At the PBEsol level, Ti5VAlC3 (titanium vanadium aluminum carbide) in #160 shows a unit cell volume (hexagonal axes) of 378.4 Å³ and a number of atoms in the cell of 30. At the r2SCAN+rVV10 level, delafossite silver aluminium oxide in #166 shows a unit cell volume (hexagonal axes, 12 atoms) of 130.9 Å³. According to r2SCAN, ilmenite-type zinc metagermanate in #148 has a unit cell volume (hexagonal axes) of 295.8 Å³ and a number of formula units Z of 6. At the PBEsol level, Mn2Ni4SiGe in #123 shows a unit cell volume of 90.76 Å³ and a number of atoms in the cell of 8. At the PET-OMAD-S (machine-learned potential) level, cubic calcium difluoride shows a unit cell volume (Z = 4) of 159.1 Å³. According to r2SCAN+rVV10, K2LiPuCl6 in P21/c has a unit cell volume (Z = 2) of 530.8 Å³ and a volume per atom of 26.54 Å³. At the PBEsol level, Hf3FeCu in Fmmm shows a unit cell volume (40 atoms) of 693.8 Å³. According to r2SCAN, HfVRhAl in F-43m has a unit cell volume of 253.3 Å³, a number of formula units Z of 4 and a volume per atom of 15.83 Å³. According to PBE, In2NSe in R-3m has a unit cell volume (hexagonal axes) of 223.6 Å³ and a number of atoms in the cell of 12. At the PBE level, RbGdS2 (rubidium gadolinium sulfide) in #166 shows a unit cell volume (hexagonal axes) of 340.6 Å³, a number of atoms in the cell of 12 and a volume per atom of 28.38 Å³. According to r2SCAN, Ca3MgO4 (calcium magnesium oxide) in #123 has a unit cell volume (Z = 1) of 102.6 Å³. According to PBEsol, Hf4InPtN2 (hafnium indium platinum nitride) in #187 has a unit cell volume of 125.5 Å³ and a number of formula units Z of 1. At the r2SCAN level, NiZnAs (nickel zinc arsenide) in #129 shows a unit cell volume (Z = 2) of 85.94 Å³. At the r2SCAN level, Cd4ZnHgS6 in P1 shows a unit cell volume (Z = 1) of 293.6 Å³. According to r2SCAN, CsCa(CO3)F in P-62m has a unit cell volume (21 atoms) of 339.4 Å³. At the r2SCAN level, the Zr-Ni-Ir compound Zr4NiIr in #97 shows a unit cell volume of 230.8 Å³ and a number of atoms in the cell of 12. At the MACE-MPA-0 (machine-learned potential) level, the Fe-Co-Pd compound Fe2CoPd in #47 shows a unit cell volume (Z = 1) of 51.34 Å³. According to r2SCAN+rVV10, titanium(III) oxybromide in #59 has a unit cell volume (6 atoms) of 107.4 Å³ and a volume per atom of 17.90 Å³. At the PBE level, cesium aluminum bromide in #62 shows a unit cell volume of 1002 Å³ and a number of atoms in the cell of 24. At the r2SCAN level, WNbSi2 (tungsten niobium silicide) in #99 shows a unit cell volume (Z = 1) of 59.02 Å³. At the r2SCAN level, Cs2BaCu3F12 (cesium barium copper fluoride) in #12 shows a unit cell volume of 577.8 Å³ and a number of atoms in the cell of 36. At the HSE06 level, the Au-In compound AuIn in #194 shows a unit cell volume (Z = 2) of 89.95 Å³. According to PBE, Y3Mn13B2 (yttrium manganese boride) in #21 has a unit cell volume of 493.9 Å³ and a number of formula units Z of 2. According to LDA, Mg2PtAuSb2 in P-4m2 has a unit cell volume (Z = 1) of 125.1 Å³. According to PET-OMat-S (machine-learned potential), PbRu2SnO6 in P4/mmm has a unit cell volume of 125.8 Å³ and a number of formula units Z of 1. According to HSEsol, rubidium niobate in #99 has a unit cell volume of 79.10 Å³ and a number of atoms in the cell of 5. According to HSE06, Zr2AuZn in I4/mmm has a unit cell volume of 152.0 Å³ and a number of formula units Z of 2. According to rev-vdW-DF2, WSnSe4 (tungsten tin selenide) in #31 has a unit cell volume of 294.5 Å³, a number of formula units Z of 2 and a volume per atom of 24.54 Å³. At the r2SCAN level, UFeSi in Pnma shows a unit cell volume (12 atoms) of 198.6 Å³. According to HSE06, TaNbN (tantalum niobium nitride) in #129 has a unit cell volume (Z = 2) of 77.75 Å³. According to PBEsol, beryllium selenate in #82 has a unit cell volume (12 atoms) of 156.7 Å³. According to r2SCAN+rVV10, cesium metatantalate in #14 has a unit cell volume of 743.2 Å³ and a number of formula units Z of 8.